B2Co3Lu [P6/mmm] | PBE+D3 | spin moment per Co atom: 0.00 μB
Co2TiGa [Fm-3m] | vdW-DF-cx | spin moment per Co atom: 0.59 μB
BCo [Pnma] | AM05 | spin moment per Co atom: 0.00 μB